Simulation summary

Compound & Space group & System & Theory & Remark & Result & measured \\
\hline
BiCs & P21/c & - & r²SCAN + spin-orbit coupling & - & energy separation of the spin-split valence bands 0.00 meV; k-linear spin-splitting coefficient of the valence band 0.00 eV Å; spin splitting ΔCB 0.00 meV; conduction band spin splitting parameter αc 0.00 eV Å & - \\
hexagonal diamond tin & - & -1.5% biaxial strain in the (0001) plane & vdW-DF2 & - & lowest zone-centre optic mode frequency (negative when imaginary) 26.76 cm^-1 & - \\
BaNd2ZnO5 & I4/mcm & (112) surface & r2SCAN meta-GGA & 4f levels left out & surface ionization potential 5.05 eV & - \\
Hf2CN & P4/mmm & - & DFT-LDA & - & atomic volume 11.5 Å^3/atom & - \\
B1 niobium carbide & - & dilute Sn solute & r2SCAN meta-GGA & it replaces Nb; with a chemical potential of -1.29 eV for the replaced atom & solution enthalpy referenced to the pure solute element 3.97 eV & - \\
RuAg2F6 & P4/mnc & - & r²SCAN shifted to the HSE06 gap & - & calculated E_onset − Eg 0.64 eV; direct-transition absorption onset at α = 10 × 10⁴ cm⁻¹ 3.22 eV; α_direct at λ = 589 nm 0.00 per μm; photovoltaic efficiency limit of a 0.5 μm film from direct optical transitions 2.8 % & - \\
CoPt12Ni3 & P4/mmm & on the lattice of CoPt12Pd3 & DFT (PBEsol) & - & DOS near EF (about ±0.4 eV) 1.489 states/eV per atom; spin polarization near EF -31.57 %; largest atomic spin magnetic moment 2.024 μB & - \\
CoMn3 & P4/mmm & - & r2SCAN meta-GGA & - & logarithmic derivative of the magnetic moment with respect to volume 0.64; bulk modulus of elasticity 109 GPa & - \\
CuYO3 & Pbcm & - & r²SCAN + spin-orbit coupling & The undoped crystal's own electrons and holes change the coefficient by 10 μV/K or more up to 10¹⁸ per cm³ at 900 K, and the second set's often at heavier doping and lower temperature too. Those values hang on the gap, and on giving electrons and holes the same relaxation time. r2SCAN usually makes a gap too narrow & intrinsic conductivity per unit relaxation time (σ/τ) at T = 900 K 0.0053 ×10¹⁸ per Ω m s & - \\
GeS2 & P3121 & +0.75% biaxial strain in the (0001) plane & HSE06+BSE & - & ground-state direct-exciton binding energy 0.378 eV; spectral position of the lowest-energy bright exciton 2.670 eV; index of refraction n at a wavelength of 589 nm accounting for electron-hole attraction 2.803 & unstrained GeS2 (amorphous): refractive index 2.2 (at 589 nm) \\
Bi2MgSe4 & R-3m & Al on Mg's site, in the growth that favours it most & r²SCAN+rVV10 with HSE06 band edges & - & formation energy in the +1 charge state with the Fermi level at the valence band maximum -0.13 eV; formation energy in the 0 charge state with the Fermi level at the valence band maximum 1.07 eV & - \\
SnAl2O5 & P2/m & - & r2SCAN meta-GGA & - & volumetric mass density 4.80 g cm⁻³; E_compound − E_competing phases 47 meV per atom; atomisation energy per atom 5.80 eV per atom & - \\
cubic InAs(100) on sodalite-type Ca4Al6O13(100) & - & - & r²SCAN+rVV10 & - & work of separation per unit area 0.83 J/m2; shortest interfacial contact distance 2.16 angstrom; interface dipole potential step ΔV 1.52 eV & - \\
Hf(SeO3)2 (hafnium selenite) & P21/c & at 300 K & r2SCAN meta-GGA & - & third- to second-order force ratio F3/F2 in percent at classical thermal displacements 15; four-phonon scattering as a percentage of all scattering of heat-carrying phonons 40; coherence contribution to lattice thermal conductivity in percent 28 & - \\
MnTi5Sb2 & I4/mcm & - & r2SCAN meta-GGA & - & G-modulus 63.5 GPa; Young's modulus (Y) 160 GPa; Poisson's ratio 0.26; volumetric mass density 6.31 g cm⁻³; bulk modulus of elasticity 112 GPa; elastic anisotropy index Aᵁ 0.35 & - \\
Ti2PbO5 (001) & Pmmn & - & r2SCAN meta-GGA & - & surface ionization potential 4.90 eV & - \\